Within r²SCAN-L, the (110) surface of Pd8AgTe2 (C2/m) (7.8 Å film) is found to have a vacuum work function of 4.51 eV.

Within r²SCAN+rVV10, ordered Sr0.5Ca1.5PbTe3 (C2/m, monoclinic) is found to have an average QTAIM atomic volume of Sr of 20.3 Å³, an average QTAIM atomic volume of Ca of 15.0 Å³, an average QTAIM atomic volume of Pb of 27.3 Å³ and an average QTAIM atomic volume of Te of 47.5 Å³.

Within r²SCAN, HoPtAl (Pnma, orthorhombic) is found to have a real part of the relative permittivity at 633 nm of -3.1 and an imaginary part of the dielectric function at 633 nm of 15.

Within r²SCAN, Ag2ZnIn2S5 (C2221) (temperature: 900, carriers: holes, doping: 19) is found to have a longitudinal modulus used as AMSET input of 88 GPa.